Simulation summary

## Ti4AlN2S (P-6m2, No. 187)
DFT (LDA) results
unit cell volume: 97.02 Å³
number of atoms in the cell: 8

## BaPtO2 (R-3m)
MACE-MPA-0 (machine-learned potential) results
remark: doubtful: it relaxed to a cell whose proportions differ from the given one's by over 8%
unit cell volume (hexagonal axes): 288.9 Å³
number of formula units Z: 3

## indium titanium oxide (InTiO3) (Pm-3m, No. 221)
MACE-MPA-0 (machine-learned potential) results
unit cell volume: 61.09 Å³
number of atoms in the cell: 5
volume per atom: 12.22 Å³

## Co-Cu-Al compound CoCuAl3 (R3m, No. 160)
DFT-r2SCAN results
remark: doubtful
unit cell volume (hexagonal axes): 207.0 Å³
number of formula units Z: 3
volume per atom: 13.80 Å³

## Cd7S5SeTe (R3m, No. 160)
MACE-MPA-0 (machine-learned potential) results
unit cell volume (hexagonal axes, 42 atoms): 937.2 Å³

## potassium thallium ruthenium oxide (K3Tl3RuO8) (C2/m, No. 12)
DFT-r2SCAN results
unit cell volume (30 atoms): 487.8 Å³
volume per atom: 16.26 Å³

## Cd6HgSeTe6 (Cm, No. 8)
DFT-PBE results
unit cell volume: 989.6 Å³
number of atoms in the cell: 28
volume per atom: 35.34 Å³

## barium strontium magnesium arsenide (Ba2SrMg2As4) (C2/m, No. 12)
DFT-PBEsol results
unit cell volume: 498.3 Å³
number of atoms in the cell: 18